We ran r2SCAN+U on the (001) surface of NiGeO3 [Pmma] (ending in O over Ge and 2 O) and found that its filled surface states above valence top is 0.17 eV and its tensile surface stress averaged over directions is 0.3 N/m.

When the (112) surface of BaSr2AlO4F [I4/mcm] (ending in half a plane of Al2F2 over O) is calculated with r²SCAN, the filled surface states above valence top is 0.12 eV, the empty surface states below conduction bottom is 1.41 eV and the tensile surface stress averaged over directions is 1.0 N/m.

When a (1 1 0)-oriented surface of triclinic C12H12CdN12 [P-1] (H termination above H and N) is calculated with r2SCAN+rVV10, the filled surface states above valence top is 0.38 eV and the tensile surface stress averaged over directions is 0.2 N/m.

When a (1 0 3)-oriented surface of tetragonal In5AgTe8 [P-42m] (2 Te termination above In) is calculated with r2SCAN+rVV10, the filled surface states above valence top is 0.28 eV and the tensile surface stress averaged over directions is 0.2 N/m.

When a (1 1 0)-oriented surface of tetragonal CaSr4O5 [I4/m] (SrO termination above SrO and CaO) is calculated with r²SCAN, the filled surface states above valence top is 0.22 eV, the empty surface states below conduction bottom is 0.93 eV and the tensile surface stress averaged over directions is 1.0 N/m.

We ran r²SCAN on a (0 1 0)-oriented surface of orthorhombic LiHSeO3 [P2_12_12_1] (O termination above O and LiH) and found that its filled surface states above valence top is 0.10 eV and its tensile surface stress averaged over directions is 0.2 N/m.

When a (0 0 1)-oriented surface of monoclinic PaCl5 [C2/c] (Cl termination above Cl and PaCl) is calculated with r2SCAN+rVV10, the filled surface states above valence top is 0.17 eV and the tensile surface stress averaged over directions is 0.0 N/m.

We ran r²SCAN on a (0 1 2)-oriented surface of orthorhombic Ti4BaO9 [Pmmn] (O termination above Ba (out of BaTi2O), TiO3, Ti, O, O, O, O, Ti2O (out of BaTi2O) and O) and found that its filled surface states above valence top is 0.19 eV, its empty surface states below conduction bottom is 0.14 eV and its tensile surface stress averaged over directions is 1.7 N/m.

When a (10-14)-oriented surface of rhombohedral CaFe2O7B2 [R32] (O termination above Fe) is calculated with r2SCAN+U, the filled surface states above valence top is 0.54 eV, the empty surface states below conduction bottom is 0.32 eV and the tensile surface stress averaged over directions is 0.6 N/m.

When a (1 1 0)-oriented surface of rock-salt CsH (CsH termination above CsH) is calculated with r2SCAN+rVV10, the filled surface states above valence top is 0.31 eV and the tensile surface stress averaged over directions is 0.1 N/m.

We ran r²SCAN on a (0 1 0)-oriented surface of orthorhombic TiCaN2 [Pmmn] (TiCaN2 termination above TiCaN2) and found that its filled surface states above valence top is 0.11 eV and its tensile surface stress averaged over directions is 1.3 N/m.

We ran r²SCAN on a (01-12)-oriented surface of rhombohedral RhGaO3 [R-3] (2 O termination above Ga) and found that its filled surface states above valence top is 0.19 eV, its empty surface states below conduction bottom is 0.53 eV and its tensile surface stress averaged over directions is 0.7 N/m.

When a (1 1 1)-oriented surface of cubic WN2 [Fd-3m] (a half-occupied layer of N termination above W) is calculated with r²SCAN, the filled surface states above valence top is 0.30 eV, the empty surface states below conduction bottom is 0.48 eV and the tensile surface stress averaged over directions is -0.1 N/m.

When a (1 0 -1)-oriented surface of monoclinic BaC2 [C2/c] (C termination above Ba) is calculated with r²SCAN, the filled surface states above valence top is 0.24 eV and the tensile surface stress averaged over directions is 0.6 N/m.

When a (0 1 1)-oriented surface of triclinic MoVCrO7 [P-1] (O termination above O, V and O) is calculated with r2SCAN+U, the filled surface states above valence top is 0.46 eV and the tensile surface stress averaged over directions is 0.1 N/m.

When a (1 0 5)-oriented surface of tetragonal Zn3Ba2As2O2 [I4/mmm] (a half-occupied layer of O termination above Zn) is calculated with r²SCAN, the filled surface states above valence top is 0.17 eV and the tensile surface stress averaged over directions is 0.0 N/m.

When a (1 0 0)-oriented surface of monoclinic SnGe4O9 [C2] (O termination above Ge (out of GeO), O (out of GeO) and O) is calculated with r²SCAN, the filled surface states above valence top is 1.31 eV and the tensile surface stress averaged over directions is -0.5 N/m.

When the (001) surface of CaAlTaO5 [C2/c] (ending in half a plane of CaAlO over O) is calculated with r²SCAN, the filled surface states above valence top is 0.43 eV and the tensile surface stress averaged over directions is 2.7 N/m.

When a (0 1 0)-oriented surface of orthorhombic CuGa2O10Se3 [Pmna] (a half-occupied layer of O termination above Se, Ga, 2 O, a half-occupied layer of O and O) is calculated with r²SCAN, the filled surface states above valence top is 0.15 eV and the tensile surface stress averaged over directions is -0.6 N/m.

We ran r²SCAN on a (1 0 0)-oriented surface of orthorhombic ScLaO3 [Pnma] (2 O termination above LaO) and found that its filled surface states above valence top is 0.39 eV and its tensile surface stress averaged over directions is 0.8 N/m.

We ran r²SCAN on a (11-20)-oriented surface of rhombohedral Al2C3N6 [R-3c] (CN4 termination above 2 C) and found that its filled surface states above valence top is 1.48 eV and its tensile surface stress averaged over directions is 1.3 N/m.

When a (3 0 -1)-oriented surface of monoclinic Y3LaSe6 [P2_1/m] (Se termination above 2 Se) is calculated with r2SCAN+rVV10, the filled surface states above valence top is 0.37 eV, the empty surface states below conduction bottom is 0.22 eV and the tensile surface stress averaged over directions is 1.1 N/m.